At the r²SCAN+rVV10 level, Rb₂MnNp₂Te₆ (C2/m, monoclinic) shows a spin polarisation of the current of 100 %.
At the r²SCAN+rVV10 level, MnCl₆F₂ (C2/m, monoclinic) shows a spin polarisation of the current of 7 %.
According to r2SCAN meta-GGA, Cs₃Na₂LaF₉ (P3̄m1, trigonal) has a spin polarisation of the current of -100 %.
At the r2SCAN meta-GGA level, Ce₂CmO₆ (P3̄m1, trigonal) shows a spin polarisation of the current of 100 %.